Simulation summary

DFT (LDA) predicts that Rb2CdI3Cl in Immm, #71 has a volume of the conventional unit cell of 523.0 Å³ and a number of atoms in the cell of 14.

DFT-r2SCAN gives the barium cobalt silicide Ba2CoSi in R3m, #160 a unit-cell volume (hexagonal axes, Z = 3) of 431.2 Å³ and a volume per atom of 35.93 Å³.

r2SCAN+rVV10 predicts that MnGe2I6 in P-31m, #162 has a cell volume of 313.9 Å³ and a number of atoms in the cell of 9.

DFT-r2SCAN gives the Mg-Ir-Cu compound Mg2IrCu in Fm-3m, #225 a conventional cell volume of 237.1 Å³ and a number of formula units Z of 4.